DFT results

compound & space group & case & functional & result \\
\hline
T′-La2CuO4 & I4/mmm & +3.6% shear strain between [001] and [110] & PBEsol+DMFT & electronic specific-heat coefficient γ 2.653 mJ/(mol K²) \\
CaTi2Rh2 & I4/mmm & - & r2SCAN & energy above the ground-state hull 45 meV atom⁻¹; atomisation energy per atom 5.07 eV per atom; electronic density of states at the Fermi level N(E$_{F}$) 0.86 per eV per atom; γ$_{band}$ 10.10 mJ/(mol K²); volumetric mass density 5.88 g/cm3 \\